Q: What does HSE give for MnMgRbCl5 in C2/c?
A: The calculated band gap is 5.72 eV.

Q: What does r2SCAN+U give for CrInSbO6 in P4_2nm (at a temperature of 300 K)?
A: The lattice thermal conductivity within one 100 nm grain (a) is 8.5 W/(m K), the lattice thermal conductivity within one 100 nm grain (b) is 8.5 W/(m K) and the lattice thermal conductivity within one 100 nm grain (c) is 7.0 W/(m K).

Task: estimate the r2SCAN+rVV10 result for ordered Cs1.5K0.5ThS3 in C2/m.
Answer: mean electron effective mass 0.77 m_e

Q: What does r2SCAN+rVV10 give for Mo2TaSe4S2 in R3m (remark: metallic, and in good metals electrons carry most of the heat)?
A: The bulk over shear modulus is 1.57, the longitudinal sound speed is 3.77 km/s, the transverse sound speed is 2.21 km/s, the mean sound speed is 2.45 km/s, the Debye temperature is 268 K and the minimum lattice thermal conductivity is 0.61 W/(m K).

Q: What does HSE give for chalcopyrite AGSe (temperature: 300)?
A: The lattice thermal conductivity in its best direction at 300 K by the Boltzmann equation in HSE06 is 1.22 W/(m K), the mean lattice thermal conductivity with one isotope of each element at 300 K by the Boltzmann equation in HSE06 is 1.21 W/(m K), the share of the heat-carrying phonons' scattering that is by four-phonon collisions at 300 K by the Boltzmann equation in HSE06 is 26.8 %, the free path beyond which half of the heat is carried at 300 K by the Boltzmann equation in HSE06 is 30.6 nm, the lattice thermal conductivity along a at 300 K by the Boltzmann equation in HSE06 is 1.22 W/(m K) and the lattice thermal conductivity along b at 300 K by the Boltzmann equation in HSE06 is 1.22 W/(m K).
Experiment gives it a thermal conductivity of 1.1 W/(m K) (single crystal, in the basal plane).

Q: What does PET-OMAD-S+D3(BJ) (machine-learned potential) give for a sheet of tritin tetroxide in P2_1/c (layer count 1)?
A: The cleavage energy is 0.64 J/m2.

Task: estimate the r²SCAN result for ThCuNaS3 in Cmcm.
Answer: volume 22.7 Å³/atom

Q: What does HSE give for MgIn2Ge in P4/mmm?
A: The calculated band gap is 0.00 eV.

Q: What does HSE give for Rb2ZnAsH in P21/m?
A: The calculated band gap is 2.32 eV.

Q: What does r²SCAN give for Ga5Rh6V in Cmmm?
A: The plasma frequency is 3.33 eV, the rms Fermi velocity is 4.38 ×10⁵ m/s, the resistivity times mean free path is 21.4 ×10⁻¹⁶ Ω m², the lowest plasma frequency is 2.81 eV, the highest plasma frequency is 3.73 eV and the resistivity times mean free path along best axis is 18.4 ×10⁻¹⁶ Ω m².

Task: estimate the DD-r2SCANH with spin-orbit coupling result for Bi4O5Cl2 in P21/c.
Answer: calculated band gap 4.29 eV
Experiment gives Bi4O5Cl2 (phase not stated) a band gap of 2.54 eV (n-type, approximate).

Q: What does HSE give for quartz (silicon dioxide) in P3_221?
A: The calculated band gap is 7.78 eV.
As measured, it has a band gap of 9.0 eV (quartz, approximate).

Task: estimate the r²SCAN result for Mn5Si3 in I4mm (remark: metallic, and in good metals electrons carry most of the heat).
Answer: bulk over shear modulus 1.39, longitudinal sound speed 6.15 km/s, transverse sound speed 3.73 km/s, mean sound speed 4.12 km/s, Debye temperature 536 K and minimum lattice thermal conductivity 1.4 W/(m K)

Task: estimate the r²SCAN result for dinickel boride in C2/m.
Answer: resistivity times mean free path along worst axis 13.6 ×10⁻¹⁶ Ω m²

Task: estimate the MACE-MPA-0 (machine-learned potential) result for Li5PTe in P4/mmm.
Answer: elastic constant C44 42.75 GPa, Poisson's ratio (Hill average) 0.224, longitudinal speed of sound in a polycrystal 5.362 km/s, transverse speed of sound in a polycrystal 3.199 km/s and elastic Debye temperature 407.3 K

Task: estimate the PET-MAD-S 1.6 (machine-learned potential) result for HfAgZn in P4/nmm.
Answer: volume 17.8 Å³/atom

Q: What does PET-OMat corrected by r2SCAN+U give for CoNb2P6O21 in P2_1/c?
A: The difference between the largest and the smallest expansion along the cell's axes, from 300 K to 1200 K, in dynamics under a potential corrected by DFT is 13.7 10⁻⁶/K and the size of the mean linear thermal expansion from 300 to 1200 K is 10.9 10⁻⁶/K.

Task: estimate the r2SCAN with HSE06 band edges result for an oxygen self-interstitial (O(i)) in Bi2Sr4O9 in P2_1/c (μi fixed by the host's decomposition phases) (remark: further charges may be stable).
Answer: formation energy with Fermi level at valence band top (charge +1) 0.60 eV, formation energy with Fermi level at valence band top (charge 0) 1.71 eV, formation energy with Fermi level at valence band top (charge -1) 4.19 eV and formation energy with Fermi level at valence band top (charge -2) 6.39 eV

Task: estimate the PBEsol+SOC result for hafnium in P6_3/mmc.
Answer: plasma energy 4.7 eV, root mean square Fermi speed 0.37 ×10⁶ m/s, states of both spins at Fermi level 1.30 per eV per atom, electron phonon coupling lambda 0.91, transport electron phonon coupling 0.93 and phonon energy below which half of the transport coupling lies 11 meV
Experimentally, Hf (hcp, P63/mmc) has an electron–phonon coupling constant of 0.41 (by McMillan's formula, from Tc and Debye temperature with mu* = 0.17).

Task: estimate the r2SCAN+rVV10 result for Rb8O2Cl3 in C2/m.
Answer: calculated band gap 0.00 eV

Task: estimate the r2SCAN+rVV10 result for C16H12N2O6Zn in P-1.
Answer: elastic constant (C44) 3.4 GPa, elastic constant (C55) 6.9 GPa, elastic constant (C66) 7.1 GPa, elastic constant (C14) -0.3 GPa, elastic constant (C15) 1.5 GPa and elastic constant (C16) 0.1 GPa

Q: What does HSE12 give for Sn2AuPd in P-3m1?
A: The calculated band gap is 0.00 eV.

Task: estimate the r2SCAN+U result for ordered spinel Mn3NiLi2O8.
Answer: energy above hull 0.0 meV/atom and density 4.45 g/cm³

Task: estimate the r²SCAN result for La2NS in R-3m.
Answer: interband ε2 (0.5 eV) 10, interband ε2 (0.75 eV) 22, interband ε2 (1 eV) 8.1, interband ε2 (1.25 eV) 3.9, interband ε2 (1.5 eV) 2.0 and interband ε2 (2 eV) 0.83

Task: estimate the GGA-PBE result for La3Si2 in P4/mbm.
Answer: lattice constant a 7.930 Å and lattice constant c 4.446 Å
In the lab, La3Si2 (P4/mbm) shows a = 7.87, c = 4.5 Å.

Q: What does r²SCAN give for Co7Mn2Y3 in R-3m?
A: The bulk modulus is 118 GPa.

Q: What does r2SCAN+U give for NiNaK2F6(1 0 0) surface in I4/mmm (terminated by 2 F over K2NaNiF2)?
A: The surface energy is 0.55 J/m2.

Task: estimate the r²SCAN result for IrNiCoFe in Pmmm.
Answer: nearest neighbours (Co–Ir) 2.56 Å and nearest neighbours (Fe–Ni) 2.56 Å

Q: What does r2SCAN+U+rVV10 shifted to the HSE06 gap give for MnCaCsCl6 in C2?
A: The refractive index at 589 nm (at 39° from a) is 1.57, the refractive index at 589 nm (at 42° from c) is 1.78 and the refractive index at 589 nm (along b) is 1.80.

Task: estimate the r²SCAN result for AlAgSiTe4 in I-4.
Answer: mean electron effective mass 0.49 m_e

Task: estimate the r²SCAN result for GaMnSi in P4mm.
Answer: net magnetic moment 0.73 μB/atom

Task: estimate the r²SCAN result for GaTa3Si in Cmmm.
Answer: bulk modulus 212 GPa